r2SCAN gives K2NaRhF6 in Fm-3m (remark: has imaginary modes) a lowest phonon frequency ω_min (imaginary shown as negative) of -48 cm⁻¹, a maximum phonon frequency of 597 cm⁻¹ and a frequency of the highest longitudinal optical (LO) mode at the Γ point of 597 cm⁻¹.
r2SCAN+rVV10 gives AsTe in P-3m1 (remark: has imaginary modes) a lowest phonon frequency ω_min (imaginary shown as negative) of -23 cm⁻¹.
r2SCAN+rVV10 gives Hg3SiS2F6 in P-3m1 (remark: has imaginary modes) a lowest phonon frequency ω_min (imaginary shown as negative) of -47 cm⁻¹, a maximum phonon frequency of 763 cm⁻¹ and a frequency of the highest longitudinal optical (LO) mode at the Γ point of 763 cm⁻¹.
r2SCAN predicts that BiCu2F8 in I422 (remark: has imaginary modes) has a lowest phonon frequency ω_min (imaginary shown as negative) of -152 cm⁻¹.
r2SCAN predicts that Ba3SnO4 in Pmn21 (remark: has imaginary modes) has a lowest phonon frequency ω_min (imaginary shown as negative) of -136 cm⁻¹, a maximum phonon frequency of 565 cm⁻¹ and a frequency of the highest longitudinal optical (LO) mode at the Γ point of 558 cm⁻¹.
r2SCAN+rVV10 gives (NH4)4Rh(NO3)Cl6 in R32 (remark: has imaginary modes) a lowest phonon frequency ω_min (imaginary shown as negative) of -144 cm⁻¹, a maximum phonon frequency of 3409 cm⁻¹ and a frequency of the highest longitudinal optical (LO) mode at the Γ point of 3395 cm⁻¹.
r2SCAN gives Ba3SrTa2O9 in P-3m1 (remark: has imaginary modes) a lowest phonon frequency ω_min (imaginary shown as negative) of -106 cm⁻¹, a maximum phonon frequency of 851 cm⁻¹ and a frequency of the highest longitudinal optical (LO) mode at the Γ point of 843 cm⁻¹.
r2SCAN gives Ba3Bi2MgO9 in P-3m1 (remark: has imaginary modes) a lowest phonon frequency ω_min (imaginary shown as negative) of -73 cm⁻¹.
r2SCAN predicts that La3Ta2N5S2 in I4/mmm (remark: has imaginary modes) has a lowest phonon frequency ω_min (imaginary shown as negative) of -149 cm⁻¹, a maximum phonon frequency of 979 cm⁻¹ and a frequency of the highest longitudinal optical (LO) mode at the Γ point of 979 cm⁻¹.
r2SCAN gives Fe5Si3 in P63/mcm (remark: has imaginary modes) a lowest phonon frequency ω_min (imaginary shown as negative) of -164 cm⁻¹ and a maximum phonon frequency of 476 cm⁻¹.
r2SCAN+rVV10 predicts that TlLaSnBr6 in P-31c (remark: has imaginary modes) has a lowest phonon frequency ω_min (imaginary shown as negative) of -15 cm⁻¹ and a maximum phonon frequency of 187 cm⁻¹.
r2SCAN predicts that BiO2 in I41/amd (remark: has imaginary modes) has a lowest phonon frequency ω_min (imaginary shown as negative) of -157 cm⁻¹.
r2SCAN+rVV10 predicts that Ge2Sb2Se5 in P-3m1 (remark: has imaginary modes) has a lowest phonon frequency ω_min (imaginary shown as negative) of -60 cm⁻¹ and a maximum phonon frequency of 210 cm⁻¹.
r2SCAN gives SrTi(PO4)2 in C2/m (remark: has imaginary modes) a lowest phonon frequency ω_min (imaginary shown as negative) of -60 cm⁻¹, a maximum phonon frequency of 1199 cm⁻¹ and a frequency of the highest longitudinal optical (LO) mode at the Γ point of 1199 cm⁻¹.
r2SCAN+U predicts that NaNiZr2F11 in C2/m (remark: has imaginary modes) has a lowest phonon frequency ω_min (imaginary shown as negative) of -71 cm⁻¹, a maximum phonon frequency of 675 cm⁻¹ and a frequency of the highest longitudinal optical (LO) mode at the Γ point of 675 cm⁻¹.
r2SCAN predicts that Ba2NbO3N in Cmcm (remark: has imaginary modes) has a lowest phonon frequency ω_min (imaginary shown as negative) of -192 cm⁻¹, a maximum phonon frequency of 918 cm⁻¹ and a frequency of the highest longitudinal optical (LO) mode at the Γ point of 918 cm⁻¹.